Calculated properties

Crystal, Space group, Method, Se–neighbour distance averaged over the 3 closest atoms [Å], Te–neighbour distance averaged over the 3 closest atoms [Å]
TaHf₂S₄TeSe, "Cm, #8", r2SCAN+D3(BJ), 2.687, 2.843